First-principles data

[DFT-r2SCAN] CaNi2Si [Cmcm]: partial DOS of Ca 3d states at EF per eV and Ca atom = 0.22, partial DOS of Ni 3d states at EF per eV and Ni atom = 0.33, partial DOS of Si 3p states at EF per eV and Si atom = 0.29